Computed values

Compound; Symmetry; Method; Result
ordered SrBr0.25Cl1.75; No. 215; DFT (r2SCAN); "highest zone-centre vibration of the computed cell 203.9 cm⁻¹; energy of mixing from SrCl2 and SrBr2 in the Fm-3m structure 7.016 meV/atom"
Ca2ScTaO6; No. 225; MACE-MPA-0 (machine-learned potential); highest zone-centre vibration of the computed cell 879.7 cm⁻¹